Calculations on amorphous Fe85.4B13.2Hf1.4 with DFT (r2SCAN) (remark: a learned potential made the glass) yield a density ρ of 7.64 g/cm^3.
Calculations on Ni7Ge in No. 65 with DFT (r2SCAN) yield a density ρ of 9.30 g/cm^3, a signed distance to the hull of all other phases (positive above) of 35 meV/atom, a cohesion energy of 4.64 eV per atom and an electronic DOS g(E_F) of 0.84 per eV per atom.
With r2SCAN+rVV10, we obtain for amorphous Zn60Sn23In17 oxide (remark: a learned potential made the glass) a density ρ of 6.17 g/cm^3.
Calculations on amorphous SiO2-Al2O3-P2O5 (molar ratio 77.3:12.9:9.8) with r2SCAN+rVV10 (remark: a learned potential made the glass) yield a density ρ of 2.292 g/cm^3, a Young's modulus (Y) of 62.008 GPa, a mean number of nearest neighbours around a cation of 4.020, a mean nearest-neighbour bond distance of 1.633 Å and a formation energy E_f of -2.887 eV per atom.
With DFT (r2SCAN), we obtain for CaCo5P3 in No. 63 a density ρ of 6.23 g/cm^3, a signed distance to the hull of all other phases (positive above) of 31 meV/atom, a cohesion energy of 4.60 eV per atom and an electronic DOS g(E_F) of 0.34 per eV per atom.
With DFT (r2SCAN), we obtain for amorphous Fe49Co37P14 (remark: a learned potential made the glass) a density ρ of 7.700 g/cm^3, an average coordination number of 12.375, a mean nearest-neighbour bond distance of 2.542 Å and a formation energy E_f of -0.066 eV per atom.
Calculations on NaSc(CO3)2 in No. 148 with DFT (r2SCAN) yield a density ρ of 2.83 g/cm^3 and a cohesion energy of 5.98 eV per atom.
With r2SCAN+rVV10, we obtain for amorphous Si73Mg27 oxynitride with 55% N (remark: a learned potential made the glass) a density ρ of 2.873 g/cm^3, a Young's modulus (Y) of 161 GPa, a mean number of nearest neighbours around a cation of 4.18, a mean nearest-neighbour bond distance of 1.824 Å and a formation energy E_f of -1.89 eV per atom.
With DFT (r2SCAN), we obtain for SrTiSi4N7 in P63mc a density ρ of 4.07 g/cm^3, a signed distance to the hull of all other phases (positive above) of 71 meV/atom and a cohesion energy of 5.89 eV per atom.
Calculations on amorphous ZrO2-ZnO (molar ratio 63:37) with r2SCAN+rVV10 (remark: a learned potential made the glass) yield a density ρ of 5.586 g/cm^3, a Young's modulus (Y) of 132.473 GPa, a mean number of nearest neighbours around a cation of 5.750, a mean nearest-neighbour bond distance of 2.093 Å and a formation energy E_f of -3.063 eV per atom.
Calculations on amorphous HfO2-SiO2 (38 mol% SiO2, balance HfO2) with r2SCAN+rVV10 (remark: a learned potential made the glass) yield a density ρ of 6.75 g/cm^3.
Calculations on VFe9Co2Si4 in No. 166 with DFT (r2SCAN) yield a density ρ of 7.43 g/cm^3, a signed distance to the hull of all other phases (positive above) of 39 meV/atom, a cohesion energy of 4.94 eV per atom and an electronic DOS g(E_F) of 0.67 per eV per atom.
With r2SCAN+rVV10, we obtain for Co2Zn3Sb4 in No. 2 a density ρ of 8.05 g/cm^3, a signed distance to the hull of all other phases (positive above) of 103 meV/atom, a cohesion energy of 2.93 eV per atom and an electronic DOS g(E_F) of 0.19 per eV per atom.
Calculations on CaLaGe3 in No. 63 with DFT (r2SCAN) yield a density ρ of 5.40 g/cm^3, a signed distance to the hull of all other phases (positive above) of 46 meV/atom, a cohesion energy of 4.25 eV per atom and an electronic DOS g(E_F) of 0.37 per eV per atom.
With DFT (r2SCAN), we obtain for Fe5Co3 in No. 229 a density ρ of 8.30 g/cm^3, a signed distance to the hull of all other phases (positive above) of -1 meV/atom, a cohesion energy of 4.87 eV per atom and an electronic DOS g(E_F) of 0.24 per eV per atom.
With DFT (r2SCAN), we obtain for BiGeSbO6 in No. 149 a density ρ of 7.23 g/cm^3, a signed distance to the hull of all other phases (positive above) of 4 meV/atom and a cohesion energy of 4.47 eV per atom.
Calculations on Lu7MgW4O24 in No. 1 with r2SCAN+U yield a density ρ of 9.24 g/cm^3 and a signed distance to the hull of all other phases (positive above) of 38 meV/atom.
Calculations on Ag2Zn2SiO5 in No. 63 with DFT (r2SCAN) yield a density ρ of 4.87 g/cm^3, a signed distance to the hull of all other phases (positive above) of 98 meV/atom and a cohesion energy of 4.29 eV per atom.
With DFT (r2SCAN), we obtain for Fe5Al4Si in No. 123 (spin-unpolarized) a density ρ of 6.16 g/cm^3, a cohesion energy of 4.37 eV per atom and an electronic DOS g(E_F) of 1.158 per eV per atom.
With r2SCAN+U, we obtain for FeF4 in No. 15 a density ρ of 3.50 g/cm^3 and a signed distance to the hull of all other phases (positive above) of 29 meV/atom.
With DFT (r2SCAN), we obtain for Hf5CuAu3 in No. 107 a density ρ of 14.90 g/cm^3, a signed distance to the hull of all other phases (positive above) of 73 meV/atom, a cohesion energy of 5.49 eV per atom and an electronic DOS g(E_F) of 0.54 per eV per atom.
With DFT (r2SCAN), we obtain for CuSc5Se4 in No. 87 a density ρ of 4.98 g/cm^3, a signed distance to the hull of all other phases (positive above) of 28 meV/atom, a cohesion energy of 4.90 eV per atom and an electronic DOS g(E_F) of 0.30 per eV per atom.
Calculations on Zr3Rh3In in Cmcm with DFT (r2SCAN) yield a density ρ of 8.80 g/cm^3, a signed distance to the hull of all other phases (positive above) of 98 meV/atom, a cohesion energy of 5.83 eV per atom and an electronic DOS g(E_F) of 0.53 per eV per atom.
With DFT (PBEsol), we obtain for SrLa2Al2 in Cmmm a density ρ of 4.223 g/cm^3, a mean distance to the closest neighbouring atom of 3.041 Å, a cell parameter a of 4.279 Å, a b-axis lattice constant of 16.92 Å, a lattice parameter c of 4.555 Å and a mean distance d_avg of the 2 nearest atoms from the Sr site of 3.459 Å.